rhombohedral Sn2AsP (No. 166) | DFT-r2SCAN | plasma frequency 8.46 eV | root mean square (RMS) electron velocity on the Fermi surface 14.2 ×10⁵ m/s | ρλ 9.88 ×10⁻¹⁶ Ω m² | lowest free-carrier plasma energy 8.39 eV | largest intraband plasma frequency 8.49 eV | figure of merit ρλ along the optimal transport axis 9.85 ×10⁻¹⁶ Ω m²
trigonal CoTiWO6 (No. 163) | r²SCAN+U shifted to the HSE06 gap | refractive index at 589 nm (E ⊥ c) 2.54 | n (E ∥ c, λ = 589 nm) 2.32
trigonal Ag2Hf(PO4)2 (No. 147), hole carriers | HSE06 + spin-orbit coupling (remark: The holes are so heavy that they may hop rather than move in bands, which the calculation assumes) | absolute Seebeck coefficient S(T = 300 K) at doping level N = 1e+18 cm⁻³ 787 μV K⁻¹ | absolute Seebeck coefficient S(T = 300 K) at doping level N = 1e+19 cm⁻³ 588 μV K⁻¹ | absolute Seebeck coefficient S(T = 300 K) at doping level N = 1e+20 cm⁻³ 390 μV K⁻¹ | absolute Seebeck coefficient S(T = 300 K) at doping level N = 1e+21 cm⁻³ 192 μV K⁻¹
tetragonal MgSc3Pd2(110) surface (No. 123), thickness t = 11.9 Å | MACE-MPA-0 (machine-learned potential) | γ_surf 1.02 J/m²
monoclinic AsN (No. 12) | r²SCAN+rVV10 | elastic modulus c44 2.9 GPa | elastic modulus c55 3.6 GPa | elastic modulus c66 31.2 GPa | elastic modulus c15 -0.9 GPa | elastic modulus c25 1.4 GPa | elastic modulus c35 -0.7 GPa
rhombohedral SrCaTe2 (No. 166) | r²SCAN+rVV10 and r²SCAN | centre of the most intense infrared absorption band 153 1/cm | maximum IR mode intensity 494 km/mol | ΣI_IR 844 km/mol | largest ωLO among the polar modes 217 1/cm
Sc2Ru3Sn (Cmmm) | DFT-r2SCAN | density of states at the Fermi energy 0.57 per eV per atom
Zr2N2Se (P63/mmc) | r²SCAN + spin-orbit coupling (remark: The undoped crystal's own electrons and holes change the coefficient by 10 μV/K or more up to 10¹⁸ per cm³ at 600 K and up to 10¹⁹ at 900 K, and the second set's often at heavier doping and lower temperature too. Those values hang on the gap, and on giving electrons and holes the same relaxation time. r2SCAN usually makes a gap too narrow) | intrinsic Seebeck coefficient at room temperature -129 μV K⁻¹ | intrinsic Seebeck coefficient at 600 K -129 μV K⁻¹ | intrinsic Seebeck coefficient at 900 K -126 μV K⁻¹
Heusler Ni2TiSn | DFT-r2SCAN | per-atom electron population of the occupied Ni(3d) states 8.9 | occupied Ni 3d band center relative to the Fermi level -2.14 eV | per-atom electron population of the occupied Ti(3d) states 3.0 | occupied Ti 3d band center relative to the Fermi level -2.39 eV | per-atom electron population of the occupied Sn(5s) states 1.4 | occupied Sn 5s band center relative to the Fermi level -8.98 eV
orthorhombic La3SbN2 (No. 59) | HSE06 + spin-orbit coupling | ratio of electrical conductivity to relaxation time at room temperature without doping 0.013 ×10¹⁸ per Ω m s | ratio of electrical conductivity to relaxation time at 600 K without doping 0.37 ×10¹⁸ per Ω m s | ratio of electrical conductivity to relaxation time at 900 K without doping 1.4 ×10¹⁸ per Ω m s
orthorhombic LiMgH3 (No. 63) | DFT-r2SCAN | atomic volume 9.3 Å³/atom
triclinic GeSiB2As4O13 (No. 1) | DFT-HSE06 | calculated direct band gap 5.77 eV | calculated Eg^SOC 5.77 eV | density 2.69 g/cm3 | ΔE vs. competing phases 36 meV per atom